Calculated properties

HSE06 gives KGaSb4 [Pnma] an average volume per atom of 33.4 Å^3/atom.